DFT results

Compound & Space group & System & Method & Result \\
\hline
Pd4ZnAl3 & R3 & - & r²SCAN & enthalpy of formation -0.81 eV per atom \\
In3Al3As2Sb4 & P3m1 & on the lattice of Ga3Al3As2Sb4 & HSE & computed band-gap energy 0.52 eV \\
(110) AgCuZnSiTe4 surface & I-4 & - & r²SCAN & surface energy per unit area 0.44 J/m^2 \\
WCoP8 & P-31c & - & r²SCAN & 5d-projected local density of states at the Fermi level per eV per tungsten atom 0.40; 3d-projected local density of states at the Fermi level per eV per cobalt atom 0.48; 3p-projected local density of states at the Fermi level per eV per phosphorus atom 0.25 \\
NiAs-type NbS & - & - & r²SCAN & ħω_p (intraband, unscreened) 6.33 eV; smallest principal value of unscreened ħω_p 6.10 eV; first (lowest) plasmon energy 22.60 eV; localized surface plasmon resonance quality factor −ε_1/ε_2 at 633 nm 0.29; α_s (opaque sample) 32 %; T_vis of a 10 nm film 22 % \\
Ba2NiGa7 & P-4m2 & - & r²SCAN & imaginary dielectric function ε_2 (interband only) at 0.5 eV 60; imaginary dielectric function ε_2 (interband only) at 0.75 eV 48; imaginary dielectric function ε_2 (interband only) at 1 eV 24; imaginary dielectric function ε_2 (interband only) at 1.25 eV 21; imaginary dielectric function ε_2 (interband only) at 1.5 eV 27; imaginary dielectric function ε_2 (interband only) at 2 eV 21 \\
BaPdGeSi2 & I4mm & - & r²SCAN & enthalpy of formation -0.52 eV per atom \\
SrLaPd2Sb2 & P63/mmc & - & r2SCAN+rVV10 & per-atom electron population of the occupied La(5d) states 2.0; occupied La 5d band centre relative to E_F -2.28 eV; per-atom electron population of the occupied La(4f) states 0.2; occupied La 4f band centre relative to E_F -1.42 eV; per-atom electron population of the occupied Pd(4d) states 9.4; occupied Pd 4d band centre relative to E_F -2.76 eV \\
Cd2TiNbO6 & R-3 & - & HSE & enthalpy of formation -2.28 eV per atom \\
ZrPdIn2 & P4/mmm & - & GGA-PBEsol & ρ × λ (directional average) 14.68 10⁻¹⁶ Ω m²; in-plane ρλ product 14.59 10⁻¹⁶ Ω m²; ρλ along the c-axis 14.86 10⁻¹⁶ Ω m²; Poisson's ratio (Voigt–Reuss–Hill average) 0.325; polycrystalline longitudinal sound velocity 4.432 km/s; polycrystalline shear wave velocity 2.258 km/s \\
V6Pd2CuAu & Amm2 & - & r²SCAN & Au–neighbour distance averaged over the 14 closest atoms 2.844 Å \\
Cs2Sb2Se5 & P-1 & - & r2SCAN+rVV10 & barycentre of the filled part of the Se 4p band referenced to the valence band edge E_v -2.16 eV \\
Ga(SO4)F & P-1 & temp. 300 K & r²SCAN & median phonon MFP for thermal transport 18 nm; median v_g (heat carriers) 3.2 km/s; τ_median of heat-conducting phonons 5.5 ps \\
Y2AuZn3Ga4 & P-4m2 & - & r²SCAN & D(E_F) 0.30 per eV per atom \\
Li4SrP2 & R-3m & C on P's site, in the growth that favours it most & r2SCAN with HSE06 band edges & formation energy E_f of the defect with charge +1 for a Fermi level at the top of the valence band 2.07 eV; formation energy E_f of the defect with charge 0 for a Fermi level at the top of the valence band 2.40 eV; formation energy E_f of the defect with charge -1 for a Fermi level at the top of the valence band 3.38 eV \\
Sr5CaZn6 & Cmmm & - & r²SCAN & per-atom electron population of the occupied Zn(3d) states 10; occupied Zn 3d band centre relative to E_F -7.18 eV \\
Eu2Te4O11 & C2/c & - & r2SCAN shifted to the HSE06 gap & refractive index (589 nm, 37° from c) 2.11; n (E ∥ b, λ = 589 nm) 2.24; refractive index at 589 nm in a direction 22° from the a axis 2.28 \\
Mg2GeSiN4 & Pmn21 & at 300 K & r²SCAN & κ_lat (a axis) 75 W m-1 K-1; lattice contribution to the b-axis thermal conductivity 45 W m-1 K-1; κ_L,c 70 W m-1 K-1 \\
ZnTi2O2(PO4)2 & Fdd2 & - & r²SCAN & E(VB) − E(VB−1) 0.00 eV \\
VCrB2 & Amm2 & - & r²SCAN & computed band-gap energy 0.00 eV \\
NpSeI & Pmmn & - & r2SCAN+rVV10 & minimum Np–Se interatomic distance 2.92 Å; minimum Np–I interatomic distance 3.12 Å \\
monoclinic V2Se9(110) grown on cubic Ar(100) & - & - & r2SCAN+rVV10 with HSE06 band edges & barrier height for holes going from V2Se9 to Ar 5.20 eV; barrier height for electrons going from Ar to V2Se9 -3.67 eV \\
TiTcB2 & Pnma & (101) surface & r²SCAN & E_vac − E_F 3.63 eV \\
Sc2Ir & Fd-3m & - & r²SCAN & ρ_calc 8.12 g/cc; energy above the convex hull of competing phases 50 meV/atom; crystal binding energy relative to isolated atoms 5.85 eV per atom; N(E_F) 1.07 per eV per atom \\